Formula & Symmetry & Method & Result \\
\hline
rutile ZnF2 & P42/mnm & r2SCAN & principal EFG component Vzz at the Zn site 2.05 ×10²¹ V/m²; asymmetry parameter of the electric field gradient at Zn 0.09; absolute value of eQV_zz/h at the zinc nucleus 6.04 MHz; highest NQR transition frequency for Zn 1.81 MHz; principal EFG component Vzz at the F site -8.39 ×10²¹ V/m²; asymmetry parameter of the electric field gradient at F 0.40 \\
CaNSr & C2/m, #12 & r2SCAN+rVV10 & principal EFG component Vzz at the Sr site 2.36 ×10²¹ V/m²; asymmetry parameter of the electric field gradient at Sr 0.65; absolute value of eQV_zz/h at the strontium nucleus 17.4 MHz; highest NQR transition frequency for Sr 2.79 MHz; principal EFG component Vzz at the Ca site 1.58 ×10²¹ V/m²; asymmetry parameter of the electric field gradient at Ca 0.64 \\
C21H15FO2S & P21 & r2SCAN+rVV10 & principal EFG component Vzz at the S site -19.8 ×10²¹ V/m²; asymmetry parameter of the electric field gradient at S 0.20; absolute value of eQV_zz/h at the sulfur nucleus 33.2 MHz; highest NQR transition frequency for S 16.7 MHz; principal EFG component Vzz at the F site 27.0 ×10²¹ V/m²; asymmetry parameter of the electric field gradient at F 0.19 \\
AgBa2O6Os & I4/m, #87 & r2SCAN & principal EFG component Vzz at the Ag site -2.41 ×10²¹ V/m²; principal EFG component Vzz at the Ba site -8.82 ×10²¹ V/m²; asymmetry parameter of the electric field gradient at Ba 0.40; absolute value of eQV_zz/h at the barium nucleus 50.3 MHz; highest NQR transition frequency for Ba 25.8 MHz \\